DFT results

compound  symmetry  system  theory  result
Tl2Sn2S3  C2/c  -  Boltzmann equation in r2SCAN  mean phonon Γ/ω at room temperature (r2SCAN BTE) 19.94 %
V3LiO8  P21/m, no. 11  -  Boltzmann equation in r2SCAN+rVV10  mean phonon Γ/ω at room temperature (r2SCAN BTE) 32.00 %
InSc2O  P63/mmc, no. 194  temperature: 300  Boltzmann equation in r2SCAN  mean phonon Γ/ω at room temperature (r2SCAN BTE) 0.73 %; relative coherence contribution to the lattice thermal conductivity at room temperature (BTE, r2SCAN) 0.59 %
MgAg3F6  P21/c, no. 14  -  Boltzmann equation in r2SCAN  mean phonon Γ/ω at room temperature (r2SCAN BTE) 12.60 %
Hg2MgSe2S  Cmc21, no. 36  -  Boltzmann equation in r2SCAN+rVV10  mean phonon Γ/ω at room temperature (r2SCAN BTE) 8.10 %
TiZnK2O4  Pca21, no. 29  -  Boltzmann equation in r2SCAN  mean phonon Γ/ω at room temperature (r2SCAN BTE) 12.58 %